* NbWPd2Si2 (P21/m), (010) surface, 5.5 Å film: vdW-DF-cx workfunction 4.45 eV